Computed values

- hexagonal strontium nickelate (P63/mmc), pressurized to 6 GPa: HSE06 hybrid DFT theoretical minimum vertical band gap 3.198 eV, median energy of optical transitions 5.542 eV
- MgSnSSe (C2/m): optB88-vdW volume 23 Å^3/atom
- Sc3Cu2Cd (P4/mmm): r2SCAN meta-GGA absorptive part of the interband relative permittivity at 0.5 eV 48, absorptive part of the interband relative permittivity at 0.75 eV 20, absorptive part of the interband relative permittivity at 1 eV 11, absorptive part of the interband relative permittivity at 1.25 eV 9.4, absorptive part of the interband relative permittivity at 1.5 eV 11, absorptive part of the interband relative permittivity at 2 eV 9.4
- orthorhombic Zr3O3N2 (Cmc21): r2SCAN meta-GGA (remark: signs depend on the cell's orientation) Pockels tensor component r13 4.49 pm/V, Pockels tensor component r51 2.67 pm/V, Pockels tensor component r33 -0.74 pm/V, Pockels tensor component r42 0.63 pm/V, Pockels tensor component r23 -0.34 pm/V
- monoclinic Mg3Gd2Co2 (C2/m): GGA-PBEsol formation energy -0.1 eV/atom
- AgBiIn4S8 (R3m): r²SCAN shifted to the HSE06 gap theoretical optical absorption onset relative to Eg 0.47 eV, direct-transition absorption onset at α = 10 × 10⁴ cm⁻¹ 2.85 eV, direct absorption coefficient at 589 nm 1.3 per μm, theoretical maximum power conversion efficiency of a 0.5 μm thick solar cell from direct absorption 12.2 %
- orthorhombic LaCr2CmO6 (Pmc21): r²SCAN+U shortest Cr–O bond length 1.97 Å, Cm–O nearest-neighbor distance 2.35 Å, shortest La–O bond length 2.40 Å
- trigonal Au2CrO2 (P-3m1), under biaxial strain of -0.5% in the (0001) plane: r²SCAN+rVV10 (remark: doubtful) DOS within ~0.2 eV of EF 0.369 states/eV per atom
- tetragonal LaFeIrSi2 (I-4m2): r2SCAN meta-GGA d ln μ/d ln V of the magnetic moment μ 4.34, bulk modulus 114 GPa
- chalcopyrite beryllium silicon nitride, temperature: 300, bands: hse06, carriers: holes, doping: 19: AMSET (r²SCAN's bands fitted to HSE06's, with spin-orbit coupling) intrinsic hole–polar-phonon scattering rate at 300 K 4.2 per ps, S (AMSET, p = 10¹⁹ cm⁻³, T = 300 K) 498 μV K⁻¹, p-type power factor anisotropy at 300 K (AMSET, best-axis peak over worst-axis value at the same doping) 1.1
- B2 rhodium aluminide, (221)-oriented surface: GGA-PBEsol electron work function 4.7 eV
- YFeRuB2 (I-4m2): r2SCAN meta-GGA d ln μ/d ln V of the magnetic moment μ -0.35, bulk modulus 101 GPa
- triclinic Pd(AsF6)Br (P1): r²SCAN+rVV10 electron effective mass me* along the a direction 0.092 m₀, electron effective mass at 8° from the normal to the ac plane 19 m₀, electron mass 3° off the ab-plane normal 34 m₀
- a-Hf–Zr–O–N (30.5 at.% Hf, 5 at.% Zr, 51.6 at.% O and 12.9 at.% N): r2SCAN meta-GGA (remark: a learned potential made the glass) static k value 22.835
- rhombohedral InSbSe2 (R-3m), hole-type charge carriers: r²SCAN with spin–orbit coupling (remark: The undoped crystal's own electrons and holes change the coefficient by 10 μV/K or more up to 10²⁰ per cm³ at 300 K, up to 10²⁰ at 600 K and up to 10²⁰ at 900 K, and the second set's often at heavier doping and lower temperature too. Those values hang on the overlap, and on giving electrons and holes the same relaxation time. r2SCAN can close a real gap. HSE06 gives these bands no gap) Seebeck coefficient S at T = 900 K and doping concentration 1e+18 cm⁻³ 32 μV K⁻¹, Seebeck coefficient S at T = 900 K and doping concentration 1e+19 cm⁻³ 37 μV K⁻¹, Seebeck coefficient S at T = 900 K and doping concentration 1e+20 cm⁻³ 78 μV K⁻¹, Seebeck coefficient S at T = 900 K and doping concentration 1e+21 cm⁻³ 95 μV K⁻¹
- Sm(HSeO3)(SeO3)·2H2O (P212121): r²SCAN+rVV10 (remark: 4f levels left out) energy above the ground-state hull 6 meV per atom, calculated density 3.88 g/cc
- monoclinic Li2Cu3(SeO3)2(SeO4)2 (C2/c): r²SCAN shifted to the HSE06 gap direct-transition absorption onset at α = 1 × 10⁴ cm⁻¹ 4.20 eV, theoretical optical absorption onset relative to Eg 0.04 eV, direct-transition absorption onset at α = 10 × 10⁴ cm⁻¹ 4.46 eV, direct absorption coefficient at 589 nm 0.00 per μm, theoretical maximum power conversion efficiency of a 0.5 μm thick solar cell from direct absorption 0.0 %
- cubic Hf3N4 (I-43d): Boltzmann equation in r²SCAN average phonon linewidth-to-frequency ratio at 300 K from the Boltzmann transport equation with r2SCAN 1.37 %
- monoclinic Na2HfSe3 (C2/m): r²SCAN shifted to the HSE06 gap RI (long-wavelength limit) 2.50, electronic part of the relative permittivity (εel) 6.26, n(589 nm) 2.76, long-wavelength birefringence 0.156, optical anisotropy Δn (589 nm) 0.260, direct-transition absorption onset at α = 1 × 10⁴ cm⁻¹ 2.88 eV
- monoclinic Bi10Mo3O24 (C2): r2SCAN meta-GGA theoretical direct band gap with SOC 2.92 eV
- C49-titanium disilicide, (010)-oriented surface: r2SCAN meta-GGA electron work function 4.2 eV; vs experiment: TiSi2 (Fddd): work function 4 eV
- Ba2MnB6O12 (R-3): r²SCAN with spin–orbit coupling MCA constant 0.011 MJ/m³, MAE 0.017 meV per magnetic atom, magnetic polarization J (spin only) 0.24 T
- La2CuO4 (Cmce): HSE06 hybrid DFT theoretical energy gap 0.0 eV
- trigonal PbCuNiF6 (P-31c): r²SCAN+U density of states effective mass for electrons 27 m₀, effective DOS Nc (T = 300 K) 3.6e+21 cm⁻³, energy of the next same-spin conduction band above the lowest conduction band 0.00 eV, hole effective mass 27 m₀, density of states effective mass of holes 16 m₀, 300 K effective density of valence-band states NV 1.6e+21 cm⁻³